DFT results

- Cu2AuZn2 (space group P4/mbm): DFT (r2SCAN) spectral extent of optical hyperbolicity 0.00 eV, mean imaginary dielectric constant ε₂ due to interband transitions at wavelengths of 800 to 2500 nm 37
- Ta3SbS8 (space group P63mc): DFT (r2SCAN) spectral extent of optical hyperbolicity 0.76 eV, mean imaginary dielectric constant ε₂ due to interband transitions at wavelengths of 800 to 2500 nm 6.6